As measured, YP (Fm-3m) has a density of 4.32 g/cm³ (X-ray).
Q: What does r2SCAN meta-GGA give for NaCl-type yttrium monophosphide?
A: The shear modulus is 64.6 GPa, the Young modulus is 156 GPa, the Poisson ratio (ν) is 0.21, the mass per unit volume is 4.34 g cm⁻³, the bulk modulus of elasticity is 90.2 GPa and the universal anisotropy index A^U is 0.35.

Q: What does r2SCAN meta-GGA give for Y$_{2}$PdIn$_{8}$ [P4/mmm]?
A: The shear modulus is 29.9 GPa, the Young modulus is 78.0 GPa, the Poisson ratio (ν) is 0.30, the mass per unit volume is 7.63 g cm⁻³, the bulk modulus of elasticity is 66.7 GPa and the universal anisotropy index A^U is 0.08.